First-principles data

Task: estimate the r²SCAN+rVV10 result for Sr₃Te₂S in P3̄m1 (at 300 K).
Answer: Λ_median of heat-carrying phonons 23 nm, median phonon group velocity (heat-carrying modes) 1.8 km s⁻¹ and median τ of heat-carrying phonons 12 ps

Q: What does PBEsol+DMFT give for CuGeF₄ in C2/c?
A: The computed E_gap is 4.5 eV.

Task: estimate the DFT (r2SCAN) result for SrAgGe₂ in P2₁/m.
Answer: Fermi-level DOS projected onto Sr 4d orbitals (per eV per Sr atom) 0.26, Fermi-level DOS projected onto Ag 4d orbitals (per eV per Ag atom) 0.052, Fermi-level DOS projected onto Ge 4s orbitals (per eV per Ge atom) 0.030 and Fermi-level DOS projected onto Ge 4p orbitals (per eV per Ge atom) 0.25

Q: What does DFT (r2SCAN) give for TiV3C in Pnma?
A: The average volume per atom is 12 Å³ per atom.

Q: What does r²SCAN with HSE06 band edges give for beryllium on the silicon site in Cu₂BeSiS₄ in I4̄2m (in the growth that favours it most)?
A: The formation energy for EF in the middle of the band gap is 0.60 eV.

Q: What does DFT (r2SCAN) give for Rh₃Te₂ in P2₁/m?
A: The absorptive part of the interband relative permittivity at 3 eV is 11 and the absorptive part of the interband relative permittivity at 5 eV is 5.2.

Task: estimate the r²SCAN+D3(BJ) result for MgO (+4.5% shear strain between [001] and [110]).
Answer: wavenumber of the lowest-lying optical phonon at the Brillouin zone centre (negative if imaginary) 409.5 1/cm, average high-frequency dielectric constant 2.989 and static refractive index n(0) averaged over directions 1.729
Experimentally, unstrained MgO (Fm-3m) has an electronic permittivity of 3.01 (single crystal, two-oscillator Lorentz fit, IR reflectance dispersion analysis) and a refractive index of 1.74 (at 589 nm).

Q: What does DFT (r2SCAN) give for V2Fe5 in I4/mmm (remark: metallic, and in good metals electrons carry most of the heat)?
A: The bulk-to-shear modulus ratio is 1.90, the vl is 5.97 km s⁻¹, the shear wave velocity is 3.32 km s⁻¹, the vm is 3.70 km s⁻¹, the θ_Debye is 479 K and the theoretical minimum κL is 1.3 W/m·K.

Q: What does DFT (r2SCAN) give for Y₂O₂(CN₂) in P3̄m1 (at 600 K)?
A: The lattice thermal conductivity (κl) along [100] is 5.0 W/m·K, the phonon thermal conductivity along b is 5.0 W/m·K and the LTC along the c-axis is 3.4 W/m·K.

Q: What does revPBE+D3 give for K₃NaSn₃Se₈ in P4/nbm?
A: The average volume per atom is 29 Å³ per atom.

Task: estimate the r²SCAN+rVV10 result for K₃Pb₂PaTe₆ in C2/m.
Answer: distance to the convex hull 0.0 meV per atom, cohesive energy (E_coh) 3.59 eV/atom, ρ_calc 5.74 g/cm^3 and formation energy E_f calculated with spin–orbit coupling (SOC) -0.991 eV/atom

Q: What does DFT (r2SCAN) give for In₂Se₂S in I4₁md?
A: The computed E_gap is 1.9 eV.

Task: estimate the DFT (r2SCAN) result for a pair made of phosphorus at the tellurium position and a tellurium vacancy in CdTe.
Answer: E_bind for (P_Te-V_Te)[+] from P_Te[−] + V_Te[2+] (energy released on pairing) 0.61 eV

Q: What does DFT (r2SCAN) give for SrPdGa₃ in I4mm?
A: The electrical resistivity at 300 K is 17 micro-ohm cm.

Task: estimate the r²SCAN+U shifted to the HSE06 gap result for Mn₅W(PO₄)₆ in P1.
Answer: computed excess of the optical onset over the energy gap 0.29 eV, E_onset (direct absorption, α = 10/μm) 2.33 eV, α_direct at λ = 589 nm 4.7 per μm and ideal PCE at 0.5 μm absorber thickness (direct transitions only) 18.3 %

Task: estimate the r²SCAN+U result for Na3U4O12 in R-3.
Answer: ⟨q_Bader⟩(Na) 0.89 e, ⟨q_Bader⟩(U) 2.92 e and ⟨q_Bader⟩(O) -1.19 e

Task: estimate the hybrid DFT (HSE06) result for Rh₃In in I4/mmm (on the lattice of Pd3In).
Answer: computed E_gap 0.0 eV

Task: estimate the r²SCAN+D4 result for InTe in R3m (-1.5% biaxial strain in the (0001) plane).
Answer: energy relative to the unstrained structure 3.643 meV per atom and mean in-plane stress σ∥ (positive = tensile) -1.054 GPa

Task: estimate the r²SCAN with HSE06 band edges result for a TiSi contact on Si (111), with interfacial As (remark: this method failed its lab check).
Answer: barrier height ΦBn 0.28 eV and barrier height ΦBp 0.84 eV

Q: What does DFT (PBEsol) give for Mg₂Cd₂HgTe₅ in Cm (+2% biaxial strain in the (001) plane, other dimensions held)?
A: The direction-averaged hole mass mh (harmonic mean) is 0.221 m₀, the energy relative to the unstrained structure is 6.719 meV per atom and the mean in-plane stress σ∥ (positive = tensile) is 1.595 GPa.

Task: estimate the DFT (r2SCAN) result for Y₂RhAu in P4/mmm.
Answer: Fermi-level DOS including spin-orbit effects 0.55 per eV per atom

Task: estimate the r²SCAN + SOC result for LaNi₄Ag in P6̄m2.
Answer: MAE/V -0.13 MJ/m³, MAE -0.019 meV per magnetic atom and net spin magnetization 0.14 T

Task: estimate the DFT (r2SCAN) result for ZrGe in Pnma.
Answer: average volume per atom 19 Å³ per atom

Q: What does r²SCAN with HSE06 band edges give for aluminum at the hafnium position in NaHf₂(AsO₄)₃ in R3̄c (remark: further charges may be stable)?
A: The 300 K emission peak width (FWHM) for capture of a CBM electron by the 0 charge state is 0.79 eV.